Computed values

| Compound | Symmetry | System | Method | Remark | Result |
|---|---|---|---|---|---|
| Pd2CuAg | R-3m, rhombohedral | - | DFT-r2SCAN | - | mean Bader basin volume V_Bader of Pd 15.8 Å^3; mean Bader basin volume V_Bader of Cu 11.7 Å^3; mean Bader basin volume V_Bader of Ag 15.3 Å^3 |
| WMnIr2 | I4/mmm, tetragonal | - | DFT-r2SCAN | - | 5d-projected local density of states at the Fermi level per eV per tungsten atom 0.62; 3d-projected local density of states at the Fermi level per eV per manganese atom 0.64; 5d-projected local density of states at the Fermi level per eV per iridium atom 0.53 |
| Cu4MnTe4 | C2/m, monoclinic | - | r2SCAN+U | - | bulk modulus B 46 GPa |
| PbH3Br | Cmc21 | at 7.5 GPa | HSE06+D3 | - | unit-cell parameter a 6.694 Å; length of lattice vector b 5.416 Å; unit cell dimension c 8.062 Å; density 6.593 g/cm³; mean distance to the closest neighbouring atom 1.839 Å; shortest Br–neighbor distance in the first coordination shell 2.321 Å |
| C13H8AgF3N2O3S2 | P-1, triclinic | v_{C}, site 2i at 0.47 0.74 0.23, in equilibrium with the phases into which the crystal would decompose | r2SCAN+rVV10 with HSE06 band edges | - | charge-state 0 formation energy (EF at the VB maximum) 0.57 eV; charge-state -1 formation energy (EF at the VB maximum) 4.12 eV |
| Ag3GeS4 | I-42m, tetragonal | - | DFT-r2SCAN | - | mean Bader basin volume V_Bader of Ag 21.5 Å^3; mean Bader basin volume V_Bader of Ge 13.2 Å^3; mean Bader basin volume V_Bader of S 25.3 Å^3 |
| MgNi3As2 | C2/m | - | DFT-r2SCAN | - | 3d-projected local density of states at the Fermi level per eV per nickel atom 0.75; 4s-projected local density of states at the Fermi level per eV per arsenic atom 0.046; 4p-projected local density of states at the Fermi level per eV per arsenic atom 0.40 |
| BaSrBiVO6 | R3, rhombohedral | on the lattice of BaSrBiSbO6 | DFT-r2SCAN | - | calculated smallest direct gap 2.191 eV |
| Dy2OsB6 | Pbam | - | DFT-r2SCAN | 4f levels left out | calculated Eg 0.00 eV |
| TbOBr | R-3m, rhombohedral | - | DFT-r2SCAN | - | DOS effective mass of electrons mde 2.83 m0; m*_DOS,h 3.02 m0; minimum energy separation to the next conduction band for states near the CBM 0.65 eV; lightest principal electron mass 0.59 m0; energy separation between the CBM and the opposite-spin conduction band edge 0.00 eV; energy of the next band above the CBM at the same k-point, relative to the CBM 0.69 eV |
| Ga4SbAs3 | P-43m, cubic | - | r2SCAN+rVV10 and r2SCAN | - | C11 110 GPa; C12 48.7 GPa; C44 55.0 GPa |
| BaMg2ZnSi | I4mm, tetragonal | - | DFT-r2SCAN | - | resistivity–mean free path product along the worst axis 27.4 ×10⁻¹⁶ Ω m² |
| La6P5F(001) surface | C2/m, monoclinic | outermost layer a half layer of P2F, subsurface 3 La | r2SCAN+rVV10 | - | tensile surface stress τ averaged over in-plane directions -0.2 N/m |
| Ba2Si3O8 | P21/c, monoclinic | hole-type charge carriers | r2SCAN+SOC | The holes are so heavy that they may hop rather than move in bands, which the calculation assumes | Seebeck coefficient at 900 K and a carrier concentration of 1e+18 cm⁻³ 832 μV/K; Seebeck coefficient at 900 K and a carrier concentration of 1e+19 cm⁻³ 633 μV/K; Seebeck coefficient at 900 K and a carrier concentration of 1e+20 cm⁻³ 435 μV/K; Seebeck coefficient at 900 K and a carrier concentration of 1e+21 cm⁻³ 238 μV/K |
| beta-Ca2SiO4 | P21/c | - | DFT-r2SCAN | - | EFG Vzz (Si) 1.51 ×10²¹ V/m²; EFG asymmetry parameter η at the Si site 0.66 |
| YCrO3(100) with a CaCN2(01-12) overlayer | - | - | r2SCAN+rVV10 | - | work of separation 1.45 J m-2; d_min (film–substrate) 2.27 Å; interface dipole -0.51 eV |
| Cd5HgS5Te | P3m1, trigonal | - | vdW-DF2 | doubtful: it includes the strain energy of another functional's geometry | ΔEf -0.62 eV/atom |
| SrCdO2 | P4/mmm, tetragonal | - | r2SCAN+D3(BJ)-ATM | - | ΔEf -2.11 eV/atom |
| ZnGaAsS | R3m, rhombohedral | Mg_{Ga} | r2SCAN with HSE06 band edges | - | (0/-1) charge transition level above the VBM 0.04 eV; (0/-1) charge transition level below the CBM 1.87 eV |
| CaPd4In3 | P4/mmm, tetragonal | - | DFT-r2SCAN | - | ΔEf -0.64 eV/atom |
| FeAlF6(11-20) surface | R-3, rhombohedral | outermost layer F, subsurface F, F and FeAl, from the bulk band edges | DFT-HSE06 | - | surface electron affinity χ 7.30 eV |
| NbRh5Ga4 | P4/mmm | - | DFT-r2SCAN | - | mean atomic volume 13.9 A^3/atom |
| calcite LuBO3 | R-3c, rhombohedral | at 300 K | DFT-r2SCAN | - | grain-interior phonon thermal conductivity parallel to a at 100 nm grain size 5.4 W/(m K); κL along b in a single 100 nm grain 5.4 W/(m K); intragranular κ_lat along the c axis (grain size 100 nm) 4.9 W/(m K) |
| NiPt5Zn2 | Pbam, orthorhombic | - | DFT-r2SCAN | - | ΔEf -0.35 eV/atom |